Calculated properties

Calculations on TlCr3Se5 (C2/m) with HSE yield a theoretical least direct gap of 1.55 eV and a theoretical band gap with spin-orbit coupling of 1.03 eV.